DFT (r2SCAN) run on monoclinic Zn2Au6Pd (C2/m, no. 12) finished: mean interband ε2 from 800 to 2500 nm = 35
r²SCAN with HSE06 band edges run on cubic HfS2 (hafnium disulfide) (Fd-3m, no. 227), point defect Zr_Hf, under the most favorable growth conditions for the defect finished: formation energy with Fermi level in mid gap = 0.11 eV
r²SCAN and r²SCAN+rVV10 run on tetragonal Al5AgSe8 (P-42m, no. 111) finished: electronic permittivity = 5.64, ionic permittivity = 2.49, refractive index = 2.37, birefringence = 0.009, reflectance below the gap = 0.166, electronic polarisability = 49.7 Å³ per formula unit
DFT (r2SCAN) run on Na3Mn2BiO6 (C2) finished: energy of formation = -1.80 eV/atom